Computed values

Zr2Nb2C3 (No. 12) / SOGGA11 / conventional cell volume 194.2 Å³ / number of formula units Z 2
Sc5N4S (No. 166) / r2SCAN / conventional cell volume (hexagonal axes, 30 atoms) 375.3 Å³
NbW (No. 221) / PET-OMat-S (machine-learned potential) / conventional cell volume (Z = 1) 34.24 Å³
Sr2Ag2AsBi (No. 187) / PBE / conventional cell volume 169.9 Å³ / number of atoms in the cell 6 / volume per atom 28.32 Å³
BaScAl (No. 129) / r2SCAN / conventional cell volume 200.0 Å³ / number of formula units Z 2
Pt3Se4TeS (No. 8) / rVV10 / conventional cell volume (Z = 2) 399.0 Å³
CuAlI3Br (No. 8) / LDA / conventional cell volume 341.7 Å³ / number of atoms in the cell 12
C (No. 227) / PBEsol / conventional cell volume 45.02 Å³ / number of atoms in the cell 8
HfTiCo3GeSi3 (Pm) / PBEsol / conventional cell volume (Z = 1) 119.2 Å³ / volume per atom 13.25 Å³
Cd4S3Se (No. 8) / PBE+D3 / conventional cell volume (16 atoms) 418.6 Å³
RuRhCo2Al4 (No. 25) / PET-OMat-S (machine-learned potential) / conventional cell volume 201.8 Å³ / number of atoms in the cell 16
Tl2Bi2US6 (No. 12) / r²SCAN+rVV10 / conventional cell volume (22 atoms) 632.9 Å³ / volume per atom 28.77 Å³